With r2SCAN+rVV10, we obtain for CaMgSbI (#166) a nearest-neighbour bond length d(Mg–Sb) of 2.82 Å and a nearest-neighbour bond length d(Ca–I) of 3.15 Å.
Calculations on La2Hf2O5Te2 (I4/mmm) with r2SCAN+rVV10 yield a nearest-neighbour bond length d(Hf–O) of 1.93 Å, a nearest-neighbour bond length d(La–O) of 2.59 Å and a nearest-neighbour bond length d(La–Te) of 3.19 Å.
With r2SCAN+rVV10, we obtain for the (001) surface plane of C<sub>6</sub>H<sub>15</sub>NO<sub>8</sub> (#4) (terminated by H (out of CH), with H, N, half a plane of H, half a plane of H, H, C, C (out of CH) and H<sub>2</sub>O beneath) a vertical relaxation of surface hydrogen (negative towards the centre of the slab) of -0.13 Å.
With SCAN0, we obtain for YCu2BiO2Se2 (Cmm2) (at 15 GPa) a calculated lowest direct band-gap energy E<sub>dir</sub> of 3.421 eV.
Calculations on Cr<sub>2</sub>SiB<sub>2</sub> (#65) with r²SCAN yield an electric field gradient V<sub>zz</sub> at B of 0.53 ×10²¹ V/m², an EFG asymmetry (B) of 0.11, a B quadrupolar coupling constant C<sub>Q</sub> (absolute value) of 0.516 MHz and a highest B NQR frequency of 0.258 MHz.
With PBEsol, we obtain for Ag<sub>2</sub>SnSeTe<sub>2</sub> (#36) a ΔE<sub>f</sub> of -0.10 eV per atom.
With r2SCAN+U, we obtain for CaCo3V4O12 (P1) a mean net atomic charge of Ca from Bader analysis of 1.61 e, a mean net atomic charge of Co from Bader analysis of 1.42 e, a mean net atomic charge of V from Bader analysis of 2.21 e and a mean net atomic charge of O from Bader analysis of -1.22 e.
Calculations on RbAgPuS3 (Cmcm) with r2SCAN+rVV10 yield a spacing between the uppermost valence band and the next one of like spin of 0.19 eV.
With HSE06, we obtain for V<sub>3</sub>Te (#121) a calculated bandgap energy of 0.00 eV.
With r2SCAN with HSE06 band edges, we obtain for Ge vacancy in Ag2HgGeS4 (I-42m) (remark: further charges may be stable) a number of unpaired electrons in the +2 charge state of 0.00, a number of unpaired electrons in the 0 charge state of 0.00 and a number of unpaired electrons in the -1 charge state of 1.
With r²SCAN, we obtain for the 121Sb Mössbauer spectrum of Cu9SbAs2S12 (I-42m) an isomer shift at Sb nuclei (InSb standard) of -0.71 mm/s, a quadrupole coupling eQV_zz at the Sb site of 0.07 mm/s, an electric field gradient V<sub>zz</sub> at Sb of -0.163 ×10²¹ V/m² and an EFG asymmetry (Sb) of 0.00.
With r²SCAN, we obtain for KLa(CO<sub>3</sub>)<sub>2</sub> (#15) a m* of holes at 21° from the normal to (001) of 3.1 mₑ, an effective hole mass parallel to b of 6.4 mₑ and a hole effective mass at 9° from [10−1] of 11 mₑ.
Calculations on Sc<sub>2</sub>RuIn<sub>2</sub> (#139) with r²SCAN yield a nearest-neighbour bond length d(Sc–Ru) of 2.75 Å and a nearest-neighbour bond length d(Sc–In) of 3.22 Å.
With SCAN+rVV10, we obtain for AlB<sub>4</sub>NP<sub>4</sub> (#160) a mean density of states in a window of roughly ±0.2 eV centred on E<sub>F</sub> of 0.138 states/eV per atom.
Calculations on LaRh<sub>2</sub>As<sub>2</sub> (#129) with r²SCAN yield a bulk modulus B<sub>0</sub> of 142 GPa.
With r²SCAN, we obtain for Sr4N2S (Cmcm) (at 300 K) a lattice thermal conductivity along the a axis of 2.7 W/(m K), a κ<sub>L</sub> along b of 1.7 W/(m K) and a lattice thermal conductivity along [001] of 2.0 W/(m K).
With r2SCAN+rVV10, we obtain for the Ru(0001)/rock salt-type NbN(001) interface an interfacial work of separation of 3.44 J m⁻², a work of adhesion W<sub>ad</sub> (at most 2γ_metal) of 3.44 J m⁻², a contact angle (CA) of 86.5 ° and an interfacial distance of 2.17 Å.
With a learned potential, on a structure that the potential relaxed and DFT didn't, we obtain for NaCuO2H (P3m1) a volume after relaxation with a machine-learning interatomic potential instead of DFT of 9.74 Å³ per atom, a MLFF formation energy E<sub>form</sub> of the MLFF-optimised structure without DFT re-optimisation of -0.990 eV per atom and a ΔE<sub>MLIP</sub> vs. competing phases (MLIP-relaxed, not DFT-relaxed) of 222 meV/atom.
With r2SCAN+U, we obtain for Ca<sub>2</sub>HfWO<sub>6</sub> (#14) a conduction-band effective mass of 4.10 mₑ.
With r²SCAN, we obtain for Ti<sub>4</sub>CNS<sub>2</sub> (#164) a bulk modulus B<sub>0</sub> of 190 GPa.
Calculations on U2RhC2 (I4/mmm) with r²SCAN yield a g(E<sub>F</sub>) of 0.71 per eV per atom.
Calculations on La<sub>4</sub>SbTeSe<sub>2</sub> (#74) with r2SCAN+rVV10 yield a calculated bandgap energy of 0.00 eV.
With r²SCAN, we obtain for Ge<sub>5</sub>Si<sub>11</sub> (#8) a mean net atomic charge of Ge from Bader analysis of -0.26 e and a mean net atomic charge of Si from Bader analysis of 0.12 e.
Calculations on K<sub>6</sub>NiBr<sub>8</sub> (#225) with r2SCAN+U+rVV10 yield a calculated direct gap E<sub>g</sub>^dir of 3.21 eV.
Calculations on SrLaMo<sub>2</sub>O<sub>8</sub> (#82) with r2SCAN+U yield a ratio of bulk modulus to shear modulus of 2.55, a longitudinal speed of sound of 5.22 km s⁻¹, a transverse acoustic velocity of 2.65 km s⁻¹, a Debye sound velocity v<sub>D</sub> of 2.97 km s⁻¹, a θ<sub>Debye</sub> of 364 K and a minimum lattice contribution to the thermal conductivity of 0.99 W/(m K).
Calculations on CoAuF6 (P-1) with r2SCAN+U+rVV10 yield a G of 15.5 GPa, an E-modulus of 40.3 GPa, a transverse contraction ratio of 0.30, a ρ of 5.89 g/cc, a modulus of hydrostatic compression of 30.6 GPa and a universal anisotropic index of 8.1.
With r²SCAN, we obtain for TaAgAu<sub>2</sub> (#123) an average Bader volume of Ta of 14.2 Å3, an average Bader volume of Ag of 16.3 Å3 and an average Bader volume of Au of 19.4 Å3.
With r²SCAN, we obtain for MgPd<sub>3</sub>H (#221) an average Bader volume of Mg of 5.6 Å3, an average Bader volume of Pd of 18.4 Å3 and an average Bader volume of H of 2.7 Å3.
With r²SCAN, we obtain for Sr<sub>2</sub>Mg<sub>3</sub>Pd<sub>4</sub> (#64) an absorptive part of the interband relative permittivity at 0.5 eV of 106, an absorptive part of the interband relative permittivity at 0.75 eV of 58, an absorptive part of the interband relative permittivity at 1 eV of 36, an absorptive part of the interband relative permittivity at 1.25 eV of 26, an absorptive part of the interband relative permittivity at 1.5 eV of 18 and an absorptive part of the interband relative permittivity at 2 eV of 11.
With DD-r2SCANH, we obtain for Sr<sub>3</sub>MoO<sub>6</sub> (#14) a calculated lowest direct band-gap energy E<sub>dir</sub> of 4.598 eV.
Calculations on C<sub>12</sub>H<sub>8</sub>F<sub>2</sub>N<sub>2</sub> (#14) with r2SCAN+rVV10 yield a distance to the convex hull of 378 meV/atom, a cohesive energy of 5.21 eV per atom and a ρ of 1.55 g/cc.
With r²SCAN, we obtain for CuPS<sub>3</sub> (#136) an rms displacement of Cu along c at 298 K of 0.138 Å, a √⟨u_⊥c²⟩ of Cu at 298 K of 0.138 Å, an rms displacement of P along c at 298 K of 0.092 Å, a √⟨u_⊥c²⟩ of P at 298 K of 0.112 Å, an rms displacement of S along c at 298 K of 0.114 Å and a √⟨u_⊥c²⟩ of S at 298 K of 0.124 Å.